{"formula": "BiRe4S8Br2", "sg": "P-1", "xc": "vdW-DF-cx", "computed band gap Eg [eV]": 1.2}